When Va_Hf-F_O in polar orthorhombic hafnium oxide (Pca2_1) is calculated with hybrid DFT (HSE06) (remark: F_O–v_Hf can rearrange into a lower defect; v_Hf(-4) may not be converged; v_Hf can rearrange into a lower defect), the binding energy (positive if they attract) (F_O(+1) + v_Hf(-4) → F_O–v_Hf(-3)) is 1.72 eV.